DFT results

- hexagonal Lu5Si3 (lutetium silicide) (space group P63/mcm): B3LYP cell volume (Z = 2) 370.9 Å³, volume per atom 23.18 Å³
- rhombohedral YAgSeTe (space group R3m): PET-OMat-S+D3(BJ) (machine-learned potential) unit cell volume (hexagonal axes) 306.1 Å³, number of formula units Z 3
- trigonal Nb5MoC3B3 (space group P3m1): PBE unit cell volume (Z = 1) 139.1 Å³, volume per atom 11.59 Å³
- cubic perovskite AlLaO3: MACE-MPA-0 (machine-learned potential) volume of the unit cell 55.51 Å³, number of atoms in the cell 5
- Li3AgCl4 (space group P-43m): r2SCAN unit-cell volume 176.0 Å³, number of atoms in the cell 8
- BiSc3S2Te4 (space group R3m): HSE06+D3(BJ) cell volume (hexagonal axes, Z = 3) 794.5 Å³
- Sc6AlN7 (space group C2/m): r2SCAN+rVV10 volume of the conventional unit cell (Z = 2) 305.8 Å³
- orthorhombic ZnSiN2 (space group Pna21): r2SCAN conventional cell volume 164.5 Å³, number of atoms in the cell 16
- orthorhombic Cs2RbCl3 (cesium rubidium chloride) (space group Immm): r2SCAN+rVV10 unit-cell volume 472.0 Å³, number of formula units Z 2
- triclinic Hf3Se2S3Te (space group P1): rVV10 unit cell volume 230.6 Å³, number of atoms in the cell 9
- monoclinic TiVS4 (titanium vanadium sulfide) (space group P2/m): r2SCAN+D3(BJ) unit cell volume 108.8 Å³, number of atoms in the cell 6, volume per atom 18.14 Å³
- trigonal NaPdO6Br (space group P312): SevenNet-0+D3(BJ) (machine-learned potential) volume of the unit cell (9 atoms) 117.5 Å³